1. CuAl2PN4 (I-42m, No. 121): AFQMC on cohesion (with the RPA's size correction) cohesive energy from auxiliary-field quantum Monte Carlo 5.22 eV/atom, correlation fraction of the cohesive energy (E_coh^corr/E_coh) 43 %
2. Al2AsSb (C222): GGA-PBEsol hole effective mass (harmonic mean over directions) 0.205 m_0, Voigt–Reuss–Hill shear modulus 33.35 GPa, Hill Young's modulus EH 84.79 GPa, Poisson's ratio from the Hill-averaged bulk and shear moduli 0.271, Vickers hardness predicted by an empirical model 5.035 GPa
3. CsVMoBr6 (P3m1, No. 156): r²SCAN+U total magnetic moment per atom 0.0 μB/atom
4. TaW (P4/mmm, No. 123), 3/3 SL: GGA-PBEsol density 18.31 g/cm³, average nearest-neighbour interatomic distance 2.768 Å, a-axis lattice constant 3.199 Å, lattice parameter c 9.701 Å, average distance from W to its 8 nearest neighbors 2.754 Å, average distance from Ta to its 8 nearest neighbors 2.807 Å